DFT results

r2SCAN+U predicts that Mn6SbO12 in R-3 has a constant-volume heat capacity at 50 K of 38 J/(mol K), a constant-volume heat capacity at 100 K of 131 J/(mol K), a constant-volume heat capacity at 200 K of 283 J/(mol K), a constant-volume heat capacity at 298 K of 363 J/(mol K), a constant-volume heat capacity at 600 K of 441 J/(mol K) and a constant-volume heat capacity at 1000 K of 462 J/(mol K).
DFT-PBEsol predicts that BaAs2P in C2/m has a lowest optical-branch frequency at the BZ center (negative for an imaginary mode) of 52.72 cm^-1, an average linear CTE at 300 K of 13.00 ppm/K, a macroscopic Grüneisen parameter at 300 K of 1.110, a Cp at 300 K of 94.52 J/(mol K) and an entropy at 298.15 K of 148.68 J/(mol K).
PBEsol+DMFT gives NiIrCo2 in F222 a linear specific heat coefficient γ of 33.876 mJ/(mol K²).
PET-MAD, harmonic, at constant volume, on a structure that the potential relaxed and DFT didn't predicts that Ba2Al2Te5 in Pbca has a MLIP harmonic CV(298 K) of 214.2 J/(mol K).
DFT-r2SCAN gives CaIrIn2 in Pnma a ΔE_hull of 0.0 meV per atom, an atomisation energy per atom of 4.06 eV atom⁻¹, a total density of states (TDOS) at EF of 0.28 per eV per atom, a γ_band of 2.68 mJ/(mol K²), a ρ of 8.55 g/cm^3 and an energy of formation including the spin-orbit interaction of -0.552 eV atom⁻¹.
DFT-r2SCAN gives Ca5AgZn2 in I4/mcm a ΔE_hull of 0.0 meV per atom, an atomisation energy per atom of 2.25 eV atom⁻¹, a total density of states (TDOS) at EF of 0.78 per eV per atom, a γ_band of 14.80 mJ/(mol K²) and a ρ of 3.11 g/cm^3.
r2SCAN, harmonic, at constant volume gives MgZn7Se8 in C2 a harmonic heat capacity CV at 298 K (r2SCAN) of 378 J/(mol K).
r2SCAN, harmonic gives ZrNbSi in I4/mmm a r2SCAN first phonon gap ω_top/ω_bottom (no gap = 1) of 1.06, a vibrational zero-point energy at the r²SCAN level of 42.3 meV per atom and an entropy of lattice vibrations at 298 K at the r2SCAN level of 77.7 J/(mol K).
DFT-r2SCAN predicts that ZrTi2V in P4/mmm has a ΔE_hull of 32 meV per atom, an atomisation energy per atom of 4.91 eV atom⁻¹, a total density of states (TDOS) at EF of 1.05 per eV per atom, a γ_band of 9.92 mJ/(mol K²) and a ρ of 5.41 g/cm^3.
r2SCAN, harmonic predicts that Zr9C2N4 in P-3c1 has an entropy of lattice vibrations at 298 K at the r2SCAN level of 327 J/(mol K), a r2SCAN frequency of the highest-lying Γ phonon before the LO-TO correction of 564 cm^-1, a most negative vibrational frequency with the r2SCAN meta-GGA (0 if all frequencies are real) of 0 cm^-1, a r2SCAN frequency of the lowest optical mode at Γ (negative values denote imaginary frequencies) of 76 cm^-1, a mean vibrational frequency from the r²SCAN functional of 299 cm^-1 and a vibrational zero-point energy at the r²SCAN level of 55.6 meV per atom.
DFT-r2SCAN gives U4PSe3 in P2/m a ΔE_hull of 0.0 meV per atom, an atomisation energy per atom of 5.56 eV atom⁻¹, a total density of states (TDOS) at EF of 0.54 per eV per atom, a γ_band of 10.16 mJ/(mol K²), a ρ of 10.28 g/cm^3 and an energy of formation including the spin-orbit interaction of -1.431 eV atom⁻¹.
PET-OMAD-S (machine-learned potential) gives LuScB2O6 in R-3 an average linear CTE at 300 K of 2.593 ppm/K, a macroscopic Grüneisen parameter at 300 K of 0.380, a Cp at 300 K of 167.3 J/(mol K) and an entropy at 298.15 K of 175.9 J/(mol K).